r²SCAN+U+rVV10 shifted to the HSE06 gap run on InTi2Cl8 (space group C2/m) finished: onset of direct absorption at 10 per μm = 0.32 eV, direct absorption at 589 nm = 2.7 per μm
SevenNet-l3i5 (machine-learned potential) run on Ba2ScIrO6 (space group No. 225), Sc(i)^0 center, 30-atom cell, μi = μi(pure element) finished: defect formation energy = -1.03 eV
DFT (r2SCAN) run on Ni3TlBiS2 (space group No. 166) finished: shear modulus = 31 GPa, Young's modulus = 82 GPa
r²SCAN+rVV10 run on Ba2MnZrSe5 (space group No. 36), temperature: 300 K finished: lattice thermal conductivity within one 100 nm grain (a) = 1.7 W/(m K), lattice thermal conductivity within one 100 nm grain (b) = 0.60 W/(m K), lattice thermal conductivity within one 100 nm grain (c) = 0.70 W/(m K)